Ta2Ga3Al (space group C2/m)
functional: r²SCAN
shear modulus: 56.3 GPa
Young's modulus: 148 GPa
Poisson ratio: 0.31
density: 9.71 g/cm³
hydrostatic bulk modulus: 128 GPa
universal anisotropy index: 0.60